DFT results

* Ge (space group P43212): Tersoff (force field) cell volume 261.4 Å³, number of atoms in the cell 12
* cubic lanthanum ferrite (space group Pm-3m): MACE-MPA-0 (machine-learned potential) cell volume (Z = 1) 61.73 Å³